Computed values

r2SCAN meta-GGA run on ordered Cd₀.₅Zn₀.₅S in Pmc2₁, (100) face, terminated by ZnS over CdS and, on the other side, terminated by CdS over ZnS finished: averaged surface energy E_surf = 0.44 J m-2, average tensile surface stress (τ_11 + τ_22)/2 = 0.2 N/m
r2SCAN meta-GGA run on Sr-Mg-Au-Ga compound SrMgAu₂Ga₂ in P3̄m1, (101̄0) face, terminated by SrMg over AuGa and, on the other side, terminated by AuGa over AuGa finished: averaged surface energy E_surf = 1.10 J m-2, average tensile surface stress (τ_11 + τ_22)/2 = 0.4 N/m
r2SCAN+rVV10 run on chromium titanium telluride Cr₂TiTe₄ in C2/m, (001) face, terminated by Cr over Te and, on the other side, terminated by Te over Ti finished: averaged surface energy E_surf = 0.86 J m-2, average tensile surface stress (τ_11 + τ_22)/2 = 0.5 N/m
r2SCAN meta-GGA run on Ca-Pd-Ga compound Ca₄PdGa₃ in Pmm2, (001) face, terminated by Ca over Ga, Ga, Ca and Ca and, on the other side, terminated by Ca over Pd finished: averaged surface energy E_surf = 0.52 J m-2, average tensile surface stress (τ_11 + τ_22)/2 = 0.8 N/m
r2SCAN meta-GGA run on Ti3AlC in Cmcm, (021) surface, ending in half a plane of Ti over Ti and, on the other side, ending in Al over half a plane of Ti and C finished: averaged surface energy E_surf = 2.41 J m-2, average tensile surface stress (τ_11 + τ_22)/2 = 1.3 N/m
r2SCAN meta-GGA run on nickel platinum silicide NiPtSi₂ in P2₁/m, (100) face, terminated by Si over 2 Ni and, on the other side, terminated by Si over 2 Pt finished: averaged surface energy E_surf = 2.04 J m-2, average tensile surface stress (τ_11 + τ_22)/2 = 2.2 N/m
r2SCAN+rVV10 run on CdHg₄TeSe₄ in I4̄m2, (001) face, terminated by a half-occupied layer of Hg over Se, Hg and Se and, on the other side, terminated by a half-occupied layer of Hg over Te finished: averaged surface energy E_surf = 0.24 J m-2, average tensile surface stress (τ_11 + τ_22)/2 = 0.3 N/m
r2SCAN meta-GGA run on MnV₃P₄O₁₆ in Pm, (010) face, terminated by 2 O over V₂P₂O₄ and, on the other side, terminated by 2 O over MnVP₂O₄ finished: averaged surface energy E_surf = 0.45 J m-2, average tensile surface stress (τ_11 + τ_22)/2 = -0.3 N/m
r2SCAN meta-GGA run on lanthanum niobium oxide La₃NbO₇ in Cmcm, (110) face, terminated by a half-occupied layer of O over O and, on the other side, terminated by a half-occupied layer of O over 3 O finished: averaged surface energy E_surf = 0.86 J m-2, energy of filled surface states above the top of the valence band = 0.29 eV, average tensile surface stress (τ_11 + τ_22)/2 = 1.3 N/m
r2SCAN meta-GGA run on lanthanum platinum germanide La₂Pt₃Ge in Pmm2, (001) face, terminated by Pt over La finished: averaged surface energy E_surf = 1.34 J m-2, average tensile surface stress (τ_11 + τ_22)/2 = 1.5 N/m
r2SCAN meta-GGA run on Pt-Ga compound Pt₅Ga₃ in Cmmm, (110) face, terminated by Pt over PtGa and, on the other side, terminated by Ga over 2 Pt finished: averaged surface energy E_surf = 1.33 J m-2, average tensile surface stress (τ_11 + τ_22)/2 = 0.9 N/m
r2SCAN meta-GGA run on Y-Ir-Al compound Y₂Ir₃Al in R3̄m, (101̄1) face, terminated by Ir over Y and, on the other side, terminated by Y over Ir₂Al finished: averaged surface energy E_surf = 1.95 J m-2, average tensile surface stress (τ_11 + τ_22)/2 = 2.8 N/m
r2SCAN+rVV10 run on AgIn3As2Te2 in P-4m2, (101) surface, ending in Te over In and Te and, on the other side, ending in In over As and In finished: averaged surface energy E_surf = 0.70 J m-2, average tensile surface stress (τ_11 + τ_22)/2 = 0.4 N/m
r2SCAN meta-GGA run on Co-Sn compound CoSn₂ in I4/mcm, (110) face, terminated by 2 Sn over Sn and, on the other side, terminated by Sn over 2 Co finished: averaged surface energy E_surf = 0.74 J m-2, average tensile surface stress (τ_11 + τ_22)/2 = 1.4 N/m
r2SCAN meta-GGA run on Hf4ZrC4 in I4/m, (110) surface, ending in HfC over C and, on the other side, ending in Zr over HfC finished: averaged surface energy E_surf = 2.59 J m-2, average tensile surface stress (τ_11 + τ_22)/2 = 1.2 N/m
r2SCAN meta-GGA run on Hf-Mn-Fe compound Hf₂MnFe₃ in R3̄m, (0001) face, terminated by Hf over Mn and, on the other side, terminated by 3 Fe over Hf finished: averaged surface energy E_surf = 2.45 J m-2, average tensile surface stress (τ_11 + τ_22)/2 = 0.6 N/m